First-principles data

LiNiAsO<sub>4</sub> (Pnma) by r²SCAN+U shifted to the HSE06 gap => static refractive index n(0) 1.82, electronic dielectric constant 3.31, n(589 nm) 1.85, birefringence in the long-wavelength limit 0.062, 589 nm birefringence 0.064, Abbe value 43